Calculated properties

crystal & space group & functional & result \\
\hline
Co$_3$O$_5$F & Pmn2$_1$, no. 31 & r2SCAN+U & minimum Co–O interatomic distance 1.83 Å; minimum Co–F interatomic distance 1.93 Å \\
YSc$_2$Zr$_3$N$_6$ & C2/m, no. 12 & r²SCAN & minimum Zr–N interatomic distance 2.23 Å; minimum Sc–N interatomic distance 2.30 Å; minimum Y–N interatomic distance 2.36 Å \\
K$_3$Y$_2$BiO$_6$ & C2/m, no. 12 & r²SCAN & minimum Y–O interatomic distance 2.31 Å; minimum Bi–O interatomic distance 2.42 Å; minimum K–O interatomic distance 2.72 Å \\
CsCeP$_4$O$_{12}$ & P2$_1$, no. 4 & r2SCAN+U & minimum P–O interatomic distance 1.47 Å; minimum Ce–O interatomic distance 2.41 Å; minimum Cs–O interatomic distance 3.03 Å \\